DFT results

MACE-MPA-0+D3(BJ) (machine-learned potential) gives monoclinic Zr2SSe3 in Cm a conventional cell volume of 287.5 Å³ and a number of formula units Z of 2.